Calculations on Pb in P63/mmc with r²SCAN, harmonic yield a lowest zone-centre optical mode frequency calculated with r2SCAN (negative if imaginary) of 18 cm-1, a frequency of the top phonon branch at Γ at the r2SCAN level, ignoring LO-TO splitting of 57 cm-1, a minimum r2SCAN phonon frequency at cell-doubling zone-boundary points (negative if imaginary) of 10 cm-1, a largest-magnitude imaginary frequency in the r2SCAN phonon spectrum (shown as negative, 0 if none) of 0 cm-1, an ω_max (r2SCAN) of 64 cm-1 and an average phonon frequency (r2SCAN) of 42 cm-1.
Calculations on CaSnAs in P4/nmm with r²SCAN+rVV10, harmonic yield a lowest zone-centre optical mode frequency calculated with r2SCAN (negative if imaginary) of 39 cm-1, a frequency of the top phonon branch at Γ at the r2SCAN level, ignoring LO-TO splitting of 241 cm-1, a minimum r2SCAN phonon frequency at cell-doubling zone-boundary points (negative if imaginary) of 28 cm-1, a largest-magnitude imaginary frequency in the r2SCAN phonon spectrum (shown as negative, 0 if none) of 0 cm-1, an ω_max (r2SCAN) of 246 cm-1 and an average phonon frequency (r2SCAN) of 133 cm-1.
Calculations on Ca3ZnO in Imma with r²SCAN, harmonic yield a lowest zone-centre optical mode frequency calculated with r2SCAN (negative if imaginary) of 0 cm-1, a frequency of the top phonon branch at Γ at the r2SCAN level, ignoring LO-TO splitting of 341 cm-1, a minimum r2SCAN phonon frequency at cell-doubling zone-boundary points (negative if imaginary) of 23 cm-1, a largest-magnitude imaginary frequency in the r2SCAN phonon spectrum (shown as negative, 0 if none) of 0 cm-1, an ω_max (r2SCAN) of 341 cm-1 and an average phonon frequency (r2SCAN) of 176 cm-1.
With r²SCAN, harmonic, we obtain for BiGa26N27 in Fm-3m a lowest zone-centre optical mode frequency calculated with r2SCAN (negative if imaginary) of 101 cm-1, a frequency of the top phonon branch at Γ at the r2SCAN level, ignoring LO-TO splitting of 690 cm-1, a minimum r2SCAN phonon frequency at cell-doubling zone-boundary points (negative if imaginary) of 77 cm-1, a largest-magnitude imaginary frequency in the r2SCAN phonon spectrum (shown as negative, 0 if none) of 0 cm-1, an ω_max (r2SCAN) of 700 cm-1 and an average phonon frequency (r2SCAN) of 320 cm-1.
With r²SCAN, harmonic, we obtain for NbPd2Pt in I4/mmm a lowest zone-centre optical mode frequency calculated with r2SCAN (negative if imaginary) of 120 cm-1, a frequency of the top phonon branch at Γ at the r2SCAN level, ignoring LO-TO splitting of 207 cm-1, a minimum r2SCAN phonon frequency at cell-doubling zone-boundary points (negative if imaginary) of 67 cm-1, a largest-magnitude imaginary frequency in the r2SCAN phonon spectrum (shown as negative, 0 if none) of 0 cm-1, an ω_max (r2SCAN) of 218 cm-1 and an average phonon frequency (r2SCAN) of 142 cm-1.